r2SCAN meta-GGA gives Sr4Tl2N in I41/amd an electrons per atom (filled shells, Tl 6s) of 1.6, a band centre from the Fermi level (filled shells, Tl 6s) of -6.17 eV, an electrons per atom (filled shells, Tl 6p) of 2.9, a band centre from the Fermi level (filled shells, Tl 6p) of -0.91 eV, an electrons per atom (filled shells, N 2p) of 4.9 and a band centre from the Fermi level (filled shells, N 2p) of -1.77 eV.
r2SCAN meta-GGA predicts that MoCo2Zn in P4/mmm has an electrons per atom (filled shells, Mo 4d) of 5.4, a band centre from the Fermi level (filled shells, Mo 4d) of -2.85 eV, an electrons per atom (filled shells, Co 3d) of 7.8, a band centre from the Fermi level (filled shells, Co 3d) of -2.38 eV, an electrons per atom (filled shells, Zn 3d) of 10 and a band centre from the Fermi level (filled shells, Zn 3d) of -7.25 eV.
r2SCAN meta-GGA predicts that Ca2Pd3Al in R-3m has an electrons per atom (filled shells, Pd 4d) of 9.5, a band centre from the Fermi level (filled shells, Pd 4d) of -3.21 eV, an electrons per atom (filled shells, Al 3p) of 2.5 and a band centre from the Fermi level (filled shells, Al 3p) of -2.74 eV.
r2SCAN meta-GGA gives CaGeN2 in Pna21 an electrons per atom (filled shells, Ge 4s) of 1.0, a band centre from the valence band top (filled shells, Ge 4s) of -10.11 eV, an electrons per atom (filled shells, Ge 4p) of 1.3, a band centre from the valence band top (filled shells, Ge 4p) of -3.58 eV, an electrons per atom (filled shells, N 2p) of 4.5 and a band centre from the valence band top (filled shells, N 2p) of -1.84 eV.
r2SCAN meta-GGA predicts that orthorhombic AgSCN in Pnnm has an electrons per atom (filled shells, Ag 4d) of 9.9, a band centre from the valence band top (filled shells, Ag 4d) of -2.68 eV, an electrons per atom (filled shells, C 2p) of 2.1, a band centre from the valence band top (filled shells, C 2p) of -4.97 eV, an electrons per atom (filled shells, N 2p) of 3.7 and a band centre from the valence band top (filled shells, N 2p) of -4.45 eV.
r2SCAN meta-GGA predicts that Ag7PS6 in P213 has an electrons per atom (filled shells, Ag 4d) of 9.8, a band centre from the valence band top (filled shells, Ag 4d) of -3.24 eV, an electrons per atom (filled shells, P 3p) of 2.8, an electrons per atom (filled shells, S 3p) of 4.8 and a band centre from the valence band top (filled shells, S 3p) of -3.15 eV.
r2SCAN meta-GGA gives Au8In3 in C2/m an electrons per atom (filled shells, Au 5d) of 9.7, a band centre from the Fermi level (filled shells, Au 5d) of -4.75 eV, an electrons per atom (filled shells, In 5s) of 1.3, a band centre from the Fermi level (filled shells, In 5s) of -6.13 eV, an electrons per atom (filled shells, In 5p) of 2.4 and a band centre from the Fermi level (filled shells, In 5p) of -4.28 eV.
r²SCAN+U gives CaCrAs2O7 in P21/c an electrons per atom (filled shells, Cr 3d) of 4.3, a band centre from the valence band top (filled shells, Cr 3d) of -1.46 eV, an electrons per atom (filled shells, As 4s) of 0.5, a band centre from the valence band top (filled shells, As 4s) of -11.07 eV, an electrons per atom (filled shells, As 4p) of 1.1 and a band centre from the valence band top (filled shells, As 4p) of -7.16 eV.
r²SCAN+rVV10 gives C28H26Cu2N6S4 in P-1 an electrons per atom (filled shells, C 2p) of 2.6, a band centre from the valence band top (filled shells, C 2p) of -6.19 eV, an electrons per atom (filled shells, S 3p) of 4.4 and a band centre from the valence band top (filled shells, S 3p) of -3.57 eV.
r²SCAN+rVV10 predicts that GaTe (gallium telluride) in C2/m has an electrons per atom (filled shells, Ga 4s) of 1.2, a band centre from the valence band top (filled shells, Ga 4s) of -6.84 eV, an electrons per atom (filled shells, Ga 4p) of 1.9, an electrons per atom (filled shells, Te 5s) of 1.7, a band centre from the valence band top (filled shells, Te 5s) of -11.26 eV and an electrons per atom (filled shells, Te 5p) of 4.2.
r2SCAN meta-GGA predicts that TiMnFe in Imma has an electrons per atom (filled shells, Ti 3d) of 2.9, a band centre from the Fermi level (filled shells, Ti 3d) of -1.74 eV, an electrons per atom (filled shells, Mn 3d) of 5.9, a band centre from the Fermi level (filled shells, Mn 3d) of -2.04 eV, an electrons per atom (filled shells, Fe 3d) of 6.8 and a band centre from the Fermi level (filled shells, Fe 3d) of -2.23 eV.
r²SCAN+rVV10 gives Sr2CaBi2 in Ibam an electrons per atom (filled shells, Bi 6s) of 1.8, a band centre from the valence band top (filled shells, Bi 6s) of -9.75 eV, an electrons per atom (filled shells, Bi 6p) of 4.9 and a band centre from the valence band top (filled shells, Bi 6p) of -1.15 eV.